Computed values

compound; space group; system; method; result
O4Se4TiY4; C2/m, No. 12; (001) surface plane, terminated by O over 2 Y, from the bulk band edges; HSE; surface ionization energy 5.2 eV
O6V5; Fddd, No. 70; -; r²SCAN; "density 5.23 g/cm³; energy above competing phases 18 meV/atom; cohesive energy 6.12 eV/atom; states at Fermi level 0.27 per eV per atom"
Cu2Ge2MgY; P-3m1, No. 164; -; r²SCAN; "permittivity at 633 nm (ε1) 3.9; permittivity at 633 nm (ε2) 15"
Ge3Y5; P63/mcm, No. 193; -; r²SCAN; "plasma energy 1.7 eV; root mean square Fermi speed 0.23 ×10⁶ m/s; coupling weighted logarithmic mean phonon energy 13 meV; coupling weighted root mean square phonon energy 16 meV; lambda times mean square phonon energy 72 meV²; phonon energy below which half of lambda lies 14 meV"